{"formula": "In2AsSe", "sg": "R-3m", "xc": "DFT (r2SCAN)", "electrons per atom (filled shells, In 5s)": 1.2, "band centre from the Fermi level (filled shells, In 5s) [eV]": -5.17, "electrons per atom (filled shells, In 5p)": 1.5, "electrons per atom (filled shells, As 4s)": 1.6, "band centre from the Fermi level (filled shells, As 4s) [eV]": -10.80, "electrons per atom (filled shells, As 4p)": 3.7}
{"formula": "Ba2PdIrO6", "sg": "C2/m", "xc": "hybrid DFT (HSE06)", "sizes of the largest moments within atomic spheres (Ir) [μB]": 0.54}